Calculated properties

Compound & Space group & Case & Method & Remark & Result \\
\hline
Au$_3$CuLa$_2$ & Pmm2, no. 25 & - & r2SCAN & - & C44 11.1 GPa; C55 16.5 GPa; C66 21.2 GPa \\
Sr2IrGa7 & P-4m2 & - & r2SCAN & - & DOS at the Fermi level (SOC included) 0.44 per eV per atom \\
Sc2O2(SeO3) & P21/c & - & r2SCAN & - & bulk modulus 94 GPa \\
KVMoO6 & R3m & - & r2SCAN+rVV10 & - & net spin moment 0.00 Bohr magnetons per atom \\
Cu5Ga & C2/m & - & r2SCAN & - & (ρλ)_max (worst transport axis) 7.84 ×10⁻¹⁶ Ω m² \\
PbCsI$_3$ & Cmcm, no. 63 & - & evGW@r2SCAN & - & calculated direct band gap 4.013 eV \\
GaInSbAs & P4/nmm, no. 129 & - & HSE06 & - & E$_f$ 0.01 eV/atom \\
Al$_3$GaHf$_2$ & R$\bar{3}$m, no. 166 & - & r2SCAN & - & calculated energy band gap 0.00 eV \\
MgCa$_3$O$_4$ & Pmmm, no. 47 & - & HSE06 & - & ion-clamped dielectric constant 3.33; real part of the refractive index 1.82; optical anisotropy Δn 0.004; reflectance in the transparent region below the gap 0.085; high-frequency polarizability α$_∞$ 10.6 Å³ per formula unit \\
CrV$_6$Ge & Amm2, no. 38 & - & r2SCAN & - & magnitude of e²qQ/h at the Ge site 11.2 MHz; highest nuclear quadrupole resonance frequency of germanium 1.84 MHz \\
Na$_2$Cs$_3$I$_3$Br$_2$ & I4/mmm, no. 139 & - & r2SCAN+rVV10 & - & ΔE$_{hull}$ 61 meV atom⁻¹; crystal binding energy relative to isolated atoms 2.93 eV/atom; calculated density 3.66 g/cc; ΔE$_f$ with SOC -1.732 eV/atom \\
KLaNb2O7 & Amm2 & (102) surface & r2SCAN+rVV10 & - & surface formation energy 0.97 J/m^2 \\
åkermanite-type CuSr$_2$Si$_2$O$_7$ & - & In-on-Cu substitution (In$_\text{Cu}$), 1 in 4 & r2SCAN & - & unit cell dimension a 8.136 Å; cell length c 5.104 Å; average bond length at the dopant site (4 nearest neighbors) 2.030 Å; relative change in mean atomic volume 1.367 % \\
Mn5SnO12 & C2/m & at 300 K & r2SCAN+U+rVV10 & - & median group velocity of heat-carrying phonons along the direction of lowest thermal conductivity 1.5 km s⁻¹; median heat-carrier lifetime in the least thermally conductive direction 35 ps \\
Y3Au3Bi4 & I-43d & interstitial H & DD-RSH-CAM & further charges may be stable & charge-state transition level (-1/+1) referenced to the VBM 0.51 eV; charge-state transition level (-1/+1) under the CBM 0.09 eV \\
SnBiF$_5$ & C2/c, no. 15 & - & r2SCAN & - & splitting of the top two valence bands 0.14 eV \\
NaIH$_6$ & R$\bar{3}$m, no. 166 & - & r2SCAN-L & - & hole eff. mass (directional harmonic avg.) 0.555 m0 \\
double perovskite DyBa$_2$SbO$_6$ & - & F-on-O substitution (F$_\text{O}$), in the growth that favours it most & r2SCAN with HSE06 band edges & - & defect formation energy E^f for a mid-gap Fermi level 0.83 eV \\
CoBi$_2$O$_5$ & C2/c, no. 15 & - & HSE06 & - & calculated E$_g$^dir 0.59 eV; calculated E$_g$ (with SOC) 0.59 eV \\
GaCu$_3$Ti$_2$ & P2/m, no. 10 & - & HSE06 & doubtful & volume per atom 14.3 Å^3/atom \\
Ge7STe6 & R-3m & on the lattice of Sn7STe6 & SevenNet-0 (machine-learned potential) & without LO-TO splitting & highest Γ-point phonon frequency 174 1/cm \\
β-Ga2O3 & C2/m & Ta on Ga's site, site 4i at 0.34 0 0.19, in the growth that favours it most & r2SCAN with HSE06 band edges & further charges may be stable & defect formation energy E^f for a mid-gap Fermi level -1.29 eV \\
AgFeS2 & I-42d & - & r2SCAN & - & vibrational free energy F$_{vib}$ at T = 50 K 34 meV atom⁻¹; vibrational free energy F$_{vib}$ at T = 100 K 29 meV atom⁻¹; vibrational free energy F$_{vib}$ at T = 200 K 8 meV atom⁻¹; vibrational free energy F$_{vib}$ at T = 298 K -23 meV atom⁻¹; vibrational free energy F$_{vib}$ at T = 600 K -160 meV atom⁻¹; vibrational free energy F$_{vib}$ at T = 1000 K -401 meV atom⁻¹ \\
elpasolite YbKCs$_2$F$_6$ & - & - & r2SCAN & - & magnitude of e²qQ/h at the K site 0.181 MHz; highest nuclear quadrupole resonance frequency of potassium 0.091 MHz; principal EFG component V$_{zz}$ at the F site 0.75 ×10²¹ V/m²; (V$_{xx}$ − V$_{yy}$)/V$_{zz}$ at the F site 0.24 \\